Cr2V6Ti [C2/m] by r2SCAN => shortest V–Cr bond length 2.47 angstrom, shortest Ti–Cr bond length 2.66 angstrom
MnCd2CeO6 [P2_1/c] by r²SCAN+U => shortest Mn–O bond length 1.90 angstrom, shortest Ce–O bond length 2.20 angstrom, shortest Cd–O bond length 2.26 angstrom
UTeCl9 [P-1] by r²SCAN+rVV10 => shortest Te–Cl bond length 2.31 angstrom, shortest U–Cl bond length 2.47 angstrom
CaAgRb2F6 [P4/mmm] by r2SCAN => shortest Ag–F bond length 2.14 angstrom, shortest Ca–F bond length 2.21 angstrom, shortest Rb–F bond length 3.04 angstrom
ruthenium(IV) oxide (RuO2) [P2_1/c] by r2SCAN => shortest Ru–O bond length 1.95 angstrom
Ga2CuTe3I [Cm] by r²SCAN+rVV10 => shortest Cu–Te bond length 2.54 angstrom, shortest Ga–I bond length 2.59 angstrom, shortest Ga–Te bond length 2.62 angstrom
alumotantite (aluminium tantalate) by r2SCAN => shortest Al–O bond length 1.88 angstrom, shortest Ta–O bond length 1.91 angstrom
CrNb2Ti8Sb5 [I422] by r2SCAN => shortest Cr–Sb bond length 2.66 angstrom, Nb–Nb nearest-neighbor distance 2.66 angstrom, shortest Ti–Cr bond length 2.75 angstrom, shortest Ti–Sb bond length 2.78 angstrom
Pd5LaAs [P4/mmm] by r2SCAN => shortest Pd–As bond length 2.54 angstrom, shortest La–Pd bond length 2.94 angstrom
CsAuNH3 [C2/c] by r2SCAN => shortest N–H bond length 1.02 angstrom, Au–Au nearest-neighbor distance 3.02 angstrom, shortest Cs–N bond length 3.24 angstrom
AlTi3CN MAX phase [P-3m1] by r2SCAN => shortest Ti–C bond length 2.06 angstrom, shortest Ti–N bond length 2.06 angstrom, shortest Ti–Al bond length 2.84 angstrom
NiMn3Cr8S16 [R3m] by r2SCAN => shortest Ni–S bond length 2.30 angstrom, shortest Mn–S bond length 2.36 angstrom, shortest Cr–S bond length 2.40 angstrom